DFT results

vuagnatite (CaAlSiO₄(OH)) by r2SCAN -> refractive index for light polarized along the a axis 1.716, index of refraction for b-polarized light 1.738, n (E ∥ c) 1.738
W₂MoS₆ [P-6m2, #187] by r²SCAN and r²SCAN+rVV10 -> n_o 3.647, n (E ∥ c) 2.210
ordered Ba₀.₅Sr₀.₅Si₂O₂N₂ [P1, #1] by r2SCAN -> refractive index for light polarized at θ = 74° from z and φ = 161° from x 1.805, refractive index for light polarized at θ = 57° from z and φ = 60° from x 1.846, refractive index for light polarized at θ = 38° from z and φ = −87° from x 1.862
DyAgTe₂ [P-42₁m, #113] by r²SCAN and r²SCAN+rVV10 -> n_o 3.196, n (E ∥ c) 3.062
AuBrF₆ [P2₁, #4] by r2SCAN -> refractive index for light polarized at θ = 58° from z and φ = 180° from x 1.494, refractive index for light polarized at θ = 32° from z and φ = 0° from x 1.681, index of refraction for b-polarized light 1.851
TlBe₂(BO₃)F₂ [R32, #155] by r2SCAN -> n_o 1.651, n (E ∥ c) 1.598
SnSb2Se5 [P1] by r2SCAN -> refractive index for light polarized at θ = 61° from z and φ = 116° from x 2.347, refractive index for light polarized at θ = 86° from z and φ = −152° from x 2.626, refractive index for light polarized at θ = 29° from z and φ = −55° from x 2.899
SnB4O7 [Pmn21] by r2SCAN -> refractive index for light polarized along the a axis 1.947, index of refraction for b-polarized light 1.938, n (E ∥ c) 1.921